Simulation summary

DFT-r2SCAN gives Mg4RhIrSi2 in P-6m2 a compression modulus of 108 GPa.